First-principles data

- Cu₂HfCl₄F₂ (Fmmm): r2SCAN mass density 3.69 g cm⁻³, decomposition energy (negative if stable) 69 meV per atom, crystal binding energy relative to isolated atoms 4.26 eV/atom
- B2 YZn (Pm-3m), -1.5% uniaxial strain along [001]: PBEsol mass density 5.891 g cm⁻³, average nearest-neighbor distance ⟨d_NN⟩ 3.046 Å, shortest bond length from Y to its first coordination sphere 3.046 Å, longest Y–neighbour distance in the first coordination sphere 3.046 Å, mean ε_trans 0.554 %
- Mn2CuAuIn8 (P422): MS2 (remark: not the ground state; doubtful: it includes the strain energy of another functional's geometry) energy relative to the composition-weighted average of MnCuIn₄ and MnAuIn₄ in their I422 forms -3.158 meV per atom
- ilmenite-type magnesium metagermanate: LDA m_e* 0.35 mₑ